Simulation summary

HfPSe (P4/nmm) / DFT (r2SCAN) / cell volume V 120.2 Å³ / number of atoms in the cell 6
SnPbSeTe (Pmc21) / rVV10 / cell volume V 258.6 Å³ / number of formula units Z 2
HfVO4 (P-4m2) / DFT (PBEsol) / cell volume V 59.67 Å³ / number of atoms in the cell 6 / volume per atom 9.945 Å³
B2 TiPd / DFT (r2SCAN) / cell volume V (Z = 1) 31.50 Å³
γ-Si3N4 (Fd-3m) / r2SCAN+D4 / cell volume V (Z = 8) 458.6 Å³
K2TeSe4 (C2/m) / r2SCAN+rVV10 / cell volume V (Z = 2) 414.3 Å³
HgBeZn2S2Se2 (P2) / MACE-MPA-0 (machine-learned potential) / cell volume V 174.5 Å³ / number of formula units Z 1
LaCu2In3 (P6/mmm) / DFT (r2SCAN) / cell volume V (Z = 1) 128.3 Å³